{"formula": "Sr₂TiCoO₆", "sg": "P4/mmm, #123", "xc": "CHGNet 0.3.0 (machine-learned potential)", "unit cell volume [Å³]": 118.5, "number of formula units Z": 1}
{"formula": "La2Bi4O9", "sg": "P-3c1", "xc": "DFT-r2SCAN", "unit cell volume [Å³]": 502.5, "number of formula units Z": 2}
{"formula": "HfZr₃O₈", "sg": "P4̄2m, #111", "xc": "AM05", "unit cell volume [Å³]": 133.4, "number of atoms in the cell": 12}
{"formula": "EuRu₂CP", "sg": "Cmcm, #63", "xc": "DFT-r2SCAN", "unit cell volume (Z = 4) [Å³]": 300.4}
{"formula": "MgLaYAg", "sg": "P4mm, #99", "xc": "SevenNet-0 (machine-learned potential)", "unit cell volume (Z = 1) [Å³]": 110.8}
{"formula": "ZrGa₂Si", "sg": "P4/mmm, #123", "xc": "PET-MAD-S 1.6 (machine-learned potential)", "unit cell volume (4 atoms) [Å³]": 67.03, "volume per atom [Å³]": 16.76}
{"formula": "EuCuTeF", "sg": "P4/nmm, #129", "xc": "DFT-r2SCAN", "unit cell volume (8 atoms) [Å³]": 161.7, "volume per atom [Å³]": 20.21}
{"formula": "Y2In2AlGaN6", "sg": "Pm", "xc": "DFT-PBE", "unit cell volume [Å³]": 147.8, "number of formula units Z": 1}
{"formula": "Cs₄Mn₃HgF₁₂", "sg": "R3̄m, #166", "xc": "PBE+U", "unit cell volume (hexagonal axes, Z = 3) [Å³]": 1161, "volume per atom [Å³]": 19.35}
{"formula": "C3S2", "sg": "Cmce", "xc": "r2SCAN+D3(BJ)", "unit cell volume [Å³]": 417.3, "number of formula units Z": 4, "volume per atom [Å³]": 20.86}
{"formula": "Y₆Co₂In", "sg": "Immm, #71", "xc": "DFT-r2SCAN", "unit cell volume (36 atoms) [Å³]": 929.9}
{"formula": "Cu₃HfO₅", "sg": "P1, #1", "xc": "DFT-r2SCAN", "unit cell volume [Å³]": 199.3, "number of formula units Z": 2}